{"formula": "CoPt2Te4", "sg": "P-3m1", "xc": "r2SCAN+rVV10", "remark": "the magnetic order is undecided", "net moment per formula unit [μB]": 1.69}